DFT results

crystal, space group, system, theory, remark, mean electron effective mass [m_e]
AuLaCaSSe₂, No. 63, pressurized to 4 GPa, DFT-PBEsol, doubtful, 0.24
ordered BaS₀.₂₅Se₀.₇₅, No. 123, -, SCAN, doubtful, 0.43
Mg2Cd5Te7, R3m, -, PBEsol+D3(BJ), -, 0.08
Pb₂SrRb₃F₉, No. 164, -, DFT-r2SCAN, -, 0.97
ordered PbS₀.₂Se₀.₂Te₀.₆, No. 160, -, DFT-r2SCAN, doubtful, 0.15
BeHg2ZnS4, P3m1, -, DFT-r2SCAN, -, 0.13
Ga₃ScC₃, No. 194, -, HSE12s, -, 0.45
Ag₂SrGeS₄, No. 31, "biaxial ε_∥ = +3%, (100) plane", WC, -, 0.21